r2SCAN+rVV10 gives Ta2Ni4Ir3Se (space group Immm) an E_hull (compound itself excluded from the hull) of 23 meV atom⁻¹ and a Fermi-level density of states of 0.35 per eV per atom.
HSE predicts that Sr8Bi6PaSbO24 (space group P-1) (remark: with spin-orbit coupling) has an E_hull (compound itself excluded from the hull) of 38 meV atom⁻¹.
r2SCAN+rVV10 gives Ba4Sr12LaAsS16 (space group P-1, no. 2) an E_hull (compound itself excluded from the hull) of 32 meV atom⁻¹ and an energy of cohesion of 5.02 eV/atom.